compound	space group	case	functional	computed bandgap [eV]
(Y0.75Sc0.25)2Si2O7	C2/m, No. 12	random-alloy phase	HSE	6.53
Ba4ZnBi5	C2/m, No. 12	-	HSE	0.00